| Formula | Space group | Theory | Remark | Result |
|---|---|---|---|---|
| LiYb₆Cu₂₂ | Fm-3m, cubic | DFT (r2SCAN) | - | conventional cell volume 1760 Å³; number of atoms in the cell 116 |
| YTaO₄ | Imm2, orthorhombic | PET-OMAD-S (machine-learned potential) | - | unit cell volume 260.5 Å³; number of atoms in the cell 12 |
| H3OCl | R3m | SCAN+rVV10 | doubtful: it relaxed to a cell whose proportions differ from the given one's by over 8% | unit cell volume (hexagonal axes) 158.1 Å³; number of formula units Z 3 |
| NbCrGe | P-62m | DFT (r2SCAN) | - | volume of the unit cell 139.8 Å³; number of formula units Z 3 |
| Ca₂Mg₂SiGe | Imma, orthorhombic | DFT-PBEsol | - | unit cell volume 552.1 Å³; number of formula units Z 4 |
| La₃CoO₇ | Cmcm, orthorhombic | DFT (r2SCAN) | - | unit cell volume 607.6 Å³; number of formula units Z 4 |
| scrutinyite-type SnO₂ | - | PET-OMat-S (machine-learned potential) | - | cell volume 148.5 Å³; number of formula units Z 4 |
| Ir₄N | Pm-3m, cubic | vdW-DF-cx | - | unit cell volume 66.22 Å³; number of atoms in the cell 5 |